Crystal  Symmetry  Case  Theory  Result
zinc-blende ZnS  F-43m  interstitial H  HSE  (−1/+1) thermodynamic transition level above the valence band edge 2.20 eV; (−1/+1) thermodynamic transition level below the conduction band edge 1.17 eV
diamond (C)  -  Pt_C defect  HSE  (+1/+2) thermodynamic transition level above the valence band edge 1.24 eV; (+1/+2) thermodynamic transition level below the conduction band edge 4.07 eV; (0/+1) thermodynamic transition level above the valence band edge 2.47 eV; (0/+1) thermodynamic transition level below the conduction band edge 2.84 eV; (−1/0) thermodynamic transition level above the valence band edge 3.97 eV; (−1/0) thermodynamic transition level below the conduction band edge 1.33 eV